- RhW (#51), -1.2% biaxial strain in the (010) plane: HSE06 volume per atom 14 Å³/atom
- Ta4N5 (#87), dilute substitutional Nb impurity at the Ta site: r2SCAN solution enthalpy at the solid solubility limit -0.03 eV, solute misfit volume 0.5 Å³ per solute atom
- ordered In0.5Al0.5Sb (#156), +1.5% biaxial strain in the (11-20) plane: optB86b-vdW (remark: doubtful: the gap is so narrow that the bands may be crossed or inverted) computed minimum direct band gap 0.057 eV
- Zn2MgSe3 (#9), at 300 K: r2SCAN cubic force at classical thermal amplitudes (% of harmonic) 21, percent 4-phonon contribution to τ⁻¹ of heat-carrying phonons 14
- AgH3C5O3S (#2), at 300 K: r2SCAN median group velocity of heat-carrying phonons along the direction of highest thermal conductivity 1.5 km s⁻¹
- AlGa2Te3 (#12), electron carriers: r2SCAN with spin–orbit coupling S (900 K, doping 1e+18 cm⁻³) -699 uV/K, S (900 K, doping 1e+19 cm⁻³) -501 uV/K, S (900 K, doping 1e+20 cm⁻³) -307 uV/K, S (900 K, doping 1e+21 cm⁻³) -140 uV/K
- amorphous O-Sc (40 at.% Sc, balance O), substitutional C impurity at the O site, mean over sites: HSE06 (remark: this method failed its lab check; a learned potential made the glass) effective U for charge state +1 0.22 eV, effective U for charge state 0 0.22 eV, effective U for charge state -1 -0.23 eV
- Bi2SrF8 (#12): r2SCAN shifted to the HSE06 gap threshold energy for direct absorption of 1 per micrometer 6.40 eV, computed absorption edge offset above Eg 0.56 eV, threshold energy for direct absorption of 10 per micrometer 6.46 eV, α_dir(589 nm) 0.00 per μm, ideal solar cell efficiency η (thickness L = 0.5 μm, direct absorption) 0.0 %
- Al11PtY (#12): r2SCAN partial DOS of Y 4d states at EF per eV and Y atom 0.76, partial DOS of Pt 5d states at EF per eV and Pt atom 0.24, partial DOS of Al 3p states at EF per eV and Al atom 0.26
- chalcopyrite ZnSiAs2 (I-42d), at 1 GPa: r2SCAN lattice parameter a 5.582 angstrom, c-axis length 10.88 angstrom, density 4.766 g/cm3, average nearest-neighbour interatomic distance 2.377 angstrom, shortest Si–neighbor distance in the first coordination shell 2.357 angstrom, longest Si–neighbour distance in the first coordination sphere 2.357 angstrom [observed: ZnSiAs2 (I-42d) at ambient pressure: density = 4.69 g/cm³ (298 K, pycnometry); ZnSiAs2 (chalcopyrite, I-42d) at ambient pressure: a = 5.608, c = 10.89 Å]
- Ru2DyGe2 (#139): r2SCAN Bader volume averaged over Dy sites 16.6 Å³, Bader volume averaged over Ru sites 18.9 Å³, Bader volume averaged over Ge sites 16.7 Å³
- VCu3Te2S2 (#35), at 300 K: r2SCAN 50% thermal conductivity accumulation frequency at 100 nm grain size 48 cm-1, 90% thermal conductivity accumulation frequency at 100 nm grain size 76 cm-1
- Li2CrF6 (P21/c): r2SCAN+U F a-axis RMS displacement at 298 K 0.110 angstrom, root-mean-square displacement of fluorine atoms along b at 298 K 0.110 angstrom, rms displacement of F along c at 298 K 0.104 angstrom
- CoMgSc (#107): r2SCAN number of electrons in occupied 3d states per Sc atom 2.1, centroid of the occupied Sc 3d PDOS (EF = 0) -1.39 eV, number of electrons in occupied 3d states per Co atom 8.0, centroid of the occupied Co 3d PDOS (EF = 0) -1.68 eV
- ZnCr2Te4 (Fd-3m): r2SCAN+rVV10 number of electrons in occupied 5p states per Te atom 4.6, centroid of the occupied Te 5p PDOS (EF = 0) -3.08 eV
- AgEuCeTe2Se (#63): r2SCAN+rVV10 electron mass parallel to the a-axis 1.3 mₑ, electron effective mass along [010] 1.3 mₑ, electron effective mass along c 2.0 mₑ
- VAsO4F (#59): r2SCAN+U+rVV10 largest atom-resolved magnetic moment 0.70 μB, magnetic polarization J 0.00 T, FM stabilisation energy against the most favourable competing order -10.9 meV per magnetic atom
- PdZnSr3O6 (#167): HSE06 computed Eg^dir 3.89 eV, computed electronic band gap Eg with SOC included 3.83 eV
- AlTcTi2 (#225): r2SCAN magnetic moment 0.0 Bohr magnetons per atom
- CuBO2 (I-42d), Si on B's site: DD-RSH-CAM E(+/−) - E_VBM 4.32 eV, E_CBM - E(+/−) 0.45 eV
- Zr3ScN4 (#221): AM05 computed bandgap 0.0 eV
- MnSrK2Cl6 (#14): r2SCAN+U+rVV10 minimum manganese–chlorine bond distance d_min 2.53 angstrom, minimum strontium–chlorine bond distance d_min 2.84 angstrom, minimum potassium–chlorine bond distance d_min 3.10 angstrom
- TaHfWC3 (#44): PBEsol N(E) within ~0.2 eV of EF 0.329 states/eV per atom, polycrystalline shear modulus in the Voigt-Reuss-Hill approximation 215.9 GPa, Hill Young's modulus EH 530.8 GPa, orientationally averaged unscreened plasma frequency 6.421 eV, bulk resistivity × MFP, directional mean 8.906 10⁻¹⁶ Ω m², Poisson's ratio (Voigt–Reuss–Hill average) 0.230
- Ni2SrSi2N (#139), +3% uniaxial strain along [100]: PBEsol lowest ω_opt(Γ) (< 0 if imaginary) 131.0 cm-1
- InZr2Sc (#139): r2SCAN modulus of elasticity in shear 46 GPa, Young's modulus 117 GPa
- ThPbLi2S4 (#10): r2SCAN shifted to the HSE06 gap computed absorption edge offset above Eg 1.02 eV, threshold energy for direct absorption of 10 per micrometer 3.63 eV, α_dir(589 nm) 0.00 per μm, ideal solar cell efficiency η (thickness L = 0.5 μm, direct absorption) 3.2 %
- bilayer with PtS2 on top of PbI2: r2SCAN+rVV10 E_bind 10.7 meV/Å², d_interlayer 3.56 angstrom
- Te2O3F2 (#2), Te self-interstitial, in the growth that favours it most: r2SCAN+rVV10 with HSE06 band edges (remark: further charges may be stable) ΔHf (EF = E_VBM + Eg/2) 3.45 eV
- YP5 (P21/m): r2SCAN+rVV10 bulk modulus B 72 GPa
- Ru4Te7Se (R3): HSE06 computed Eg^dir 1.16 eV, density 8.95 g/cm3, energy above the lowest-energy combination of other phases 22 meV atom⁻¹
- Ta4IrSi3 (I4/mcm): PBEsol enthalpy of formation -0.7 eV per atom
- NiMnTeS (R3m): r2SCAN+rVV10 bulk resistivity times mean free path along the axis where the product is largest 522 ×10⁻¹⁶ Ω m²